DFT results

HSE06 run on tetragonal Al1 Ga1 N1 P1 in No. 115 finished: shear modulus (Hill average) = 74.45 GPa, Young's modulus (Hill average) = 187.2 GPa, elastic constant C11 = 249.4 GPa, elastic constant C12 = 45.44 GPa, elastic constant C13 = 96.51 GPa, elastic constant C33 = 180.9 GPa
PET-OMat-S (machine-learned potential) run on rhombohedral Cu2 In2 Pd1 in No. 166 finished: shear modulus (Hill average) = 19.54 GPa, Young's modulus (Hill average) = 55.01 GPa, elastic constant C11 = 166.3 GPa, elastic constant C12 = 83.47 GPa, elastic constant C13 = 71.88 GPa, elastic constant C33 = 121.5 GPa
MACE-MPA-0 (machine-learned potential) run on triclinic Li7 Nb12 O24 in No. 2 finished: shear modulus (Hill average) = 72.13 GPa, Young's modulus (Hill average) = 186.5 GPa, Poisson's ratio (Hill average) = 0.293, longitudinal speed of sound in a polycrystal = 6.899 km/s, transverse speed of sound in a polycrystal = 3.735 km/s, elastic Debye temperature = 548.8 K
PBEsol run on Ca3Hf2TiIr3Ga3 in Imm2 finished: shear modulus (Hill average) = 55.59 GPa, Young's modulus (Hill average) = 146.3 GPa, highest zone-centre vibration of the computed cell = 299.2 cm⁻¹, energy of mixing from CaTiIrGa and CaHfIrGa in the F-43m structure = -1.985 meV/atom, Poisson's ratio (Hill average) = 0.316, longitudinal speed of sound in a polycrystal = 4.397 km/s
MACE-MPA-0 (machine-learned potential) run on CaYSe2 in P4/mmm finished: shear modulus (Hill average) = 38.85 GPa, Young's modulus (Hill average) = 96.39 GPa, elastic constant C11 = 109.1 GPa, elastic constant C12 = 57.01 GPa, elastic constant C13 = 20.40 GPa, elastic constant C33 = 143.2 GPa
LDA run on NaScTe2 in P63/mmc finished: shear modulus (Hill average) = 18.18 GPa, Young's modulus (Hill average) = 47.29 GPa, elastic constant C11 = 75.32 GPa, elastic constant C12 = 24.60 GPa, elastic constant C13 = 22.63 GPa
HSE06 run on monoclinic Cd1 Cl1 O2 Sb1 in No. 12 (remark: doubtful: the cell is unstable against strain in DFT) finished: shear modulus (Hill average) = 19.74 GPa, Young's modulus (Hill average) = 45.08 GPa, Poisson's ratio (Hill average) = 0.142, longitudinal speed of sound in a polycrystal = 2.947 km/s, transverse speed of sound in a polycrystal = 1.904 km/s, elastic Debye temperature = 235.7 K
r²SCAN run on half-Heusler TiFeTe finished: shear modulus (Hill average) = 82.91 GPa, Young's modulus (Hill average) = 211.6 GPa, elastic constant C11 = 301.4 GPa, elastic constant C12 = 85.61 GPa, elastic constant C44 = 69.46 GPa